First-principles data

[r2SCAN+U] Y3MoO6 (R-3), (0001) surface: surface energy σ = 1.41 J/m²
[r2SCAN] Ag2Cr2O7 (P-1), (10-1) surface, ending in O (out of CrO) over O, O, Cr (out of CrO) and CrO: surface energy σ = 0.25 J/m²
[r2SCAN+U+rVV10] monoclinic MoGd2O6, (221) slab: surface energy σ = 1.09 J/m²
[r2SCAN] RbGa4O4H3F8 (Cm), (110) slab: surface energy σ = 0.45 J/m²
[SevenNet-l3i5 (machine-learned potential)] NbTi3 (Amm2), (010) slab, 4.7 Å thick layer (remark: doubtful): surface energy σ = 1.53 J/m²
[HSE06] TiWMoAl (F-43m), (110) surface, 4.4 Å film (remark: doubtful: it includes the strain energy of another functional's geometry): surface energy σ = 2.34 J/m²
[r2SCAN] Y2LiSbO6 (P2_1/c), (011) slab, alternate slab termination: surface energy σ = 1.17 J/m²
[r2SCAN] antifluorite Be2C, (110) slab, outermost layer half a layer of Be2C, subsurface Be2C: surface energy σ = 2.13 J/m²
[r2SCAN] Th2TcAl3 (P63/mmc), (10-10) surface: surface energy σ = 1.35 J/m²
[MACE-MPA-0 (machine-learned potential)] Ni5CuAl4 (P4/mmm), (101) surface, 11.3 Å film: surface energy σ = 2.33 J/m²
[PBEsol] Ga4Ba3Si2 (C2/m), (110) slab, 12.1 Å thick layer: surface energy σ = 0.88 J/m²
[r2SCAN] CoHo6Te2 (Amm2), (001) slab: surface energy σ = 0.83 J/m²
[r2SCAN] Hf2TaPt6 (P4/mmm), (100) surface: surface energy σ = 2.34 J/m²
[r2SCAN] AgAu2Ge2Si3P6 (I-42m), (001) surface (remark: may be polar): surface energy σ = 0.94 J/m²
[PBEsol] rutile SnO2, (101) slab, 5.3 Å thick layer: surface energy σ = 1.45 J/m²
[r2SCAN+rVV10] MgSn5Te6 (C2/m), (131) surface, ending in Te over MgSn5Te4: surface energy σ = 0.34 J/m²
[r2SCAN] Zr2O2Te (P-3m1), (11-22) slab (remark: perhaps lowered by a distortion): surface energy σ = 0.38 J/m²
[r2SCAN] In3P2O8 (I-43d), (100) slab, outermost layer 0.5 In (out of 3 In), subsurface half a layer of O, P, 2 O, 2.5 In (out of 3 In) and 2 O: surface energy σ = 0.83 J/m²
[r2SCAN] rock-salt AgCl, (100) slab, outermost layer AgCl, subsurface AgCl: surface energy σ = 0.21 J/m²
[r2SCAN+SOC] AuCuRb2Cl2Br4 (I4/mmm), (100) slab, 11.1 Å thick layer (remark: doubtful: it includes the strain energy of another functional's geometry): surface energy σ = 0.15 J/m²
[r2SCAN] Li2Ba4SrGa2P4H2S2 (P21/c), (100) surface: surface energy σ = 0.28 J/m²
[PBEsol] Ru2MnTiSi2 (P-3m1), (11-20) slab, non-spin-polarized: surface energy σ = 2.51 J/m²
[r2SCAN+rVV10] Y2BiO (P4/nmm), (001) surface: surface energy σ = 0.81 J/m²
[HSE06] Sn2InAg3 (Cmcm), (010) slab, 12.8 Å thick layer (remark: doubtful: it includes the strain energy of another functional's geometry): surface energy σ = 0.73 J/m²
[r2SCAN+rVV10] PdRh8 (I4/mmm), (100) slab, 8.0 Å thick layer (remark: doubtful: it includes the strain energy of another functional's geometry): surface energy σ = 2.96 J/m²
[PBEsol] Mo2SiAs (P-6m2), (10-11) surface: surface energy σ = 2.22 J/m²
[r2SCAN] Mo6Co5Si7 (C2/m), (40-1) surface, no spin: surface energy σ = 2.54 J/m²
[r2SCAN+rVV10] ZnAs2 (I4_122), (211) slab: surface energy σ = 0.69 J/m²
[r2SCAN] FeZr3 (Cmcm), (100) slab, 8.1 Å thick layer: surface energy σ = 1.63 J/m²
[r2SCAN+U+rVV10] FeBiO3 (R-3), (0001) slab: surface energy σ = 0.18 J/m²
[r2SCAN] LaMn2Si2 (I4/mmm), (103) surface: surface energy σ = 1.17 J/m²
[r2SCAN] D03 W3Ta, (100) slab, outermost layer half a layer of TaW, subsurface 2 W: surface energy σ = 4.18 J/m²